TiFe (Pm-3m), holes / HSE06 + SOC / thermoelectric power at 600 K and a carrier density of 1e+18 cm⁻³: 5 uV/K / thermoelectric power at 600 K and a carrier density of 1e+19 cm⁻³: 5 uV/K / thermoelectric power at 600 K and a carrier density of 1e+20 cm⁻³: 5 uV/K / thermoelectric power at 600 K and a carrier density of 1e+21 cm⁻³: 8 uV/K
rhombohedral Sb2Se3 (R-3m, No. 166), electron transport / r²SCAN + SOC (remark: The undoped crystal's own electrons and holes change the coefficient by 10 μV/K or more up to 10¹⁸ per cm³ at 300 K, up to 10¹⁹ at 600 K and up to 10¹⁹ at 900 K, and the second set's often at heavier doping and lower temperature too. Those values, of which some even have their sign reversed, hang on the gap, and on giving electrons and holes the same relaxation time. r2SCAN usually makes a gap too narrow. HSE06 gives these bands a gap of 0.19 eV) / thermoelectric power at 600 K and a carrier density of 1e+19 cm⁻³: -161 uV/K / thermoelectric power at 600 K and a carrier density of 1e+20 cm⁻³: -104 uV/K
B1 SSr, hole-type charge carriers / r²SCAN + SOC / thermoelectric power at 600 K and a carrier density of 1e+18 cm⁻³: 666 uV/K / thermoelectric power at 600 K and a carrier density of 1e+19 cm⁻³: 469 uV/K / thermoelectric power at 600 K and a carrier density of 1e+20 cm⁻³: 279 uV/K / thermoelectric power at 600 K and a carrier density of 1e+21 cm⁻³: 127 uV/K
La2O5Sr2 (Cmce, No. 64), hole-type charge carriers / HSE06 + SOC / thermoelectric power at 600 K and a carrier density of 1e+18 cm⁻³: 734 uV/K / thermoelectric power at 600 K and a carrier density of 1e+19 cm⁻³: 536 uV/K / thermoelectric power at 600 K and a carrier density of 1e+20 cm⁻³: 340 uV/K / thermoelectric power at 600 K and a carrier density of 1e+21 cm⁻³: 158 uV/K
paraelectric LiNbO3, hole-type charge carriers / r²SCAN + SOC / thermoelectric power at 600 K and a carrier density of 1e+18 cm⁻³: 847 uV/K / thermoelectric power at 600 K and a carrier density of 1e+19 cm⁻³: 649 uV/K / thermoelectric power at 600 K and a carrier density of 1e+20 cm⁻³: 452 uV/K / thermoelectric power at 600 K and a carrier density of 1e+21 cm⁻³: 260 uV/K
CuK2S4V (Fddd, No. 70), electron transport / HSE06 + SOC / thermoelectric power at 600 K and a carrier density of 1e+18 cm⁻³: -745 uV/K / thermoelectric power at 600 K and a carrier density of 1e+19 cm⁻³: -546 uV/K / thermoelectric power at 600 K and a carrier density of 1e+20 cm⁻³: -348 uV/K / thermoelectric power at 600 K and a carrier density of 1e+21 cm⁻³: -154 uV/K
Ba2GaHP4O14 (P-1), holes / r²SCAN + SOC / thermoelectric power at 600 K and a carrier density of 1e+18 cm⁻³: 773 uV/K / thermoelectric power at 600 K and a carrier density of 1e+19 cm⁻³: 574 uV/K / thermoelectric power at 600 K and a carrier density of 1e+20 cm⁻³: 376 uV/K / thermoelectric power at 600 K and a carrier density of 1e+21 cm⁻³: 178 uV/K
BaO3Sn2 (C2/c, No. 15), electron transport / r²SCAN + SOC / thermoelectric power at 600 K and a carrier density of 1e+18 cm⁻³: -642 uV/K / thermoelectric power at 600 K and a carrier density of 1e+19 cm⁻³: -444 uV/K / thermoelectric power at 600 K and a carrier density of 1e+20 cm⁻³: -246 uV/K / thermoelectric power at 600 K and a carrier density of 1e+21 cm⁻³: -62 uV/K
K2SrBe2F8 (R-3m), electrons / HSE06 + SOC / thermoelectric power at 600 K and a carrier density of 1e+18 cm⁻³: -509 uV/K / thermoelectric power at 600 K and a carrier density of 1e+19 cm⁻³: -313 uV/K / thermoelectric power at 600 K and a carrier density of 1e+20 cm⁻³: -135 uV/K
Mg3N6TiZr2 (C2/m, No. 12), electron transport / HSE06 + SOC / thermoelectric power at 600 K and a carrier density of 1e+18 cm⁻³: -594 uV/K / thermoelectric power at 600 K and a carrier density of 1e+19 cm⁻³: -397 uV/K / thermoelectric power at 600 K and a carrier density of 1e+20 cm⁻³: -209 uV/K / thermoelectric power at 600 K and a carrier density of 1e+21 cm⁻³: -69 uV/K
Cd7MgO8 (P3m1, No. 156), electron transport / r²SCAN + SOC (remark: The undoped crystal's own electrons and holes change the coefficient by 10 μV/K or more up to 10¹⁸ per cm³ at 600 K and up to 10¹⁹ at 900 K, and the second set's often at heavier doping and lower temperature too. Those values hang on the gap, and on giving electrons and holes the same relaxation time. r2SCAN usually makes a gap too narrow. HSE06 gives these bands a gap of 1.45 eV) / thermoelectric power at 600 K and a carrier density of 1e+18 cm⁻³: -320 uV/K / thermoelectric power at 600 K and a carrier density of 1e+19 cm⁻³: -158 uV/K / thermoelectric power at 600 K and a carrier density of 1e+20 cm⁻³: -55 uV/K
Mg3Al2N4 (C2/c), electrons / r²SCAN + SOC / thermoelectric power at 600 K and a carrier density of 1e+18 cm⁻³: -427 uV/K / thermoelectric power at 600 K and a carrier density of 1e+19 cm⁻³: -235 uV/K / thermoelectric power at 600 K and a carrier density of 1e+20 cm⁻³: -83 uV/K
layered LiO2Rh, electron transport / HSE06 + SOC / thermoelectric power at 600 K and a carrier density of 1e+18 cm⁻³: -759 uV/K / thermoelectric power at 600 K and a carrier density of 1e+19 cm⁻³: -561 uV/K / thermoelectric power at 600 K and a carrier density of 1e+20 cm⁻³: -364 uV/K / thermoelectric power at 600 K and a carrier density of 1e+21 cm⁻³: -178 uV/K
CuIrS4Si (Imma, No. 74), electron transport / HSE06 + SOC / thermoelectric power at 600 K and a carrier density of 1e+18 cm⁻³: -496 uV/K / thermoelectric power at 600 K and a carrier density of 1e+19 cm⁻³: -302 uV/K / thermoelectric power at 600 K and a carrier density of 1e+20 cm⁻³: -135 uV/K / thermoelectric power at 600 K and a carrier density of 1e+21 cm⁻³: -80 uV/K
InSbSe2 (R-3m, No. 166), electron transport / r²SCAN + SOC (remark: The undoped crystal's own electrons and holes change the coefficient by 10 μV/K or more up to 10²⁰ per cm³ at 300 K, up to 10²⁰ at 600 K and up to 10²⁰ at 900 K, and the second set's often at heavier doping and lower temperature too. Those values, of which some even have their sign reversed, hang on the overlap, and on giving electrons and holes the same relaxation time. r2SCAN can close a real gap. HSE06 gives these bands no gap) / thermoelectric power at 600 K and a carrier density of 1e+18 cm⁻³: 24 uV/K / thermoelectric power at 600 K and a carrier density of 1e+19 cm⁻³: 16 uV/K / thermoelectric power at 600 K and a carrier density of 1e+20 cm⁻³: -52 uV/K / thermoelectric power at 600 K and a carrier density of 1e+21 cm⁻³: -68 uV/K
alpha-O7V2Zn2 (C2/c, No. 15), hole-type charge carriers / r²SCAN + SOC / thermoelectric power at 600 K and a carrier density of 1e+18 cm⁻³: 724 uV/K / thermoelectric power at 600 K and a carrier density of 1e+19 cm⁻³: 526 uV/K / thermoelectric power at 600 K and a carrier density of 1e+20 cm⁻³: 328 uV/K / thermoelectric power at 600 K and a carrier density of 1e+21 cm⁻³: 135 uV/K
Sr2ScAlO5 (Ima2), holes / r²SCAN + SOC / thermoelectric power at 600 K and a carrier density of 1e+18 cm⁻³: 662 uV/K / thermoelectric power at 600 K and a carrier density of 1e+19 cm⁻³: 465 uV/K / thermoelectric power at 600 K and a carrier density of 1e+20 cm⁻³: 271 uV/K / thermoelectric power at 600 K and a carrier density of 1e+21 cm⁻³: 112 uV/K
C14 Al2Hf, hole-type charge carriers / r²SCAN + SOC (remark: The undoped crystal's own electrons and holes change the coefficient by 10 μV/K or more up to 10²¹ per cm³ at 300 K, up to 10²¹ at 600 K and up to 10²¹ at 900 K, and the second set's often at heavier doping and lower temperature too. Those values, of which some even have their sign reversed, hang on the overlap, and on giving electrons and holes the same relaxation time. HSE06 gives these bands no gap) / thermoelectric power at 600 K and a carrier density of 1e+18 cm⁻³: -5 uV/K / thermoelectric power at 600 K and a carrier density of 1e+20 cm⁻³: -1 uV/K / thermoelectric power at 600 K and a carrier density of 1e+21 cm⁻³: 33 uV/K
GeInLaS4 (P21, No. 4), hole-type charge carriers / r²SCAN + SOC / thermoelectric power at 600 K and a carrier density of 1e+18 cm⁻³: 627 uV/K / thermoelectric power at 600 K and a carrier density of 1e+19 cm⁻³: 429 uV/K / thermoelectric power at 600 K and a carrier density of 1e+20 cm⁻³: 235 uV/K / thermoelectric power at 600 K and a carrier density of 1e+21 cm⁻³: 76 uV/K
Ag2S3Si (Cc, No. 9), hole-type charge carriers / r²SCAN + SOC / thermoelectric power at 600 K and a carrier density of 1e+18 cm⁻³: 773 uV/K / thermoelectric power at 600 K and a carrier density of 1e+19 cm⁻³: 575 uV/K / thermoelectric power at 600 K and a carrier density of 1e+20 cm⁻³: 377 uV/K / thermoelectric power at 600 K and a carrier density of 1e+21 cm⁻³: 180 uV/K
AlLa3O6 (Cmc21, No. 36), electron transport / HSE06 + SOC / thermoelectric power at 600 K and a carrier density of 1e+18 cm⁻³: -695 uV/K / thermoelectric power at 600 K and a carrier density of 1e+19 cm⁻³: -497 uV/K / thermoelectric power at 600 K and a carrier density of 1e+20 cm⁻³: -306 uV/K / thermoelectric power at 600 K and a carrier density of 1e+21 cm⁻³: -136 uV/K
ClDyH2O2 (P21/m, No. 11), electron transport / HSE / thermoelectric power at 600 K and a carrier density of 1e+18 cm⁻³: -580 uV/K / thermoelectric power at 600 K and a carrier density of 1e+19 cm⁻³: -383 uV/K / thermoelectric power at 600 K and a carrier density of 1e+20 cm⁻³: -197 uV/K / thermoelectric power at 600 K and a carrier density of 1e+21 cm⁻³: -71 uV/K
AuCs3Ge4 (Pmmn, No. 59), hole-type charge carriers / r²SCAN + SOC (remark: The undoped crystal's own electrons and holes change the coefficient by 10 μV/K or more up to 10¹⁸ per cm³ at 900 K, and the second set's often at heavier doping and lower temperature too. Those values hang on the gap, and on giving electrons and holes the same relaxation time. r2SCAN usually makes a gap too narrow. HSE06 gives these bands a gap of 1.24 eV) / thermoelectric power at 600 K and a carrier density of 1e+18 cm⁻³: 690 uV/K / thermoelectric power at 600 K and a carrier density of 1e+19 cm⁻³: 492 uV/K / thermoelectric power at 600 K and a carrier density of 1e+20 cm⁻³: 296 uV/K / thermoelectric power at 600 K and a carrier density of 1e+21 cm⁻³: 122 uV/K
Sr2(CN2)Cl2 (C2/m), holes / r²SCAN + SOC / thermoelectric power at 600 K and a carrier density of 1e+18 cm⁻³: 835 uV/K / thermoelectric power at 600 K and a carrier density of 1e+19 cm⁻³: 637 uV/K / thermoelectric power at 600 K and a carrier density of 1e+20 cm⁻³: 438 uV/K / thermoelectric power at 600 K and a carrier density of 1e+21 cm⁻³: 243 uV/K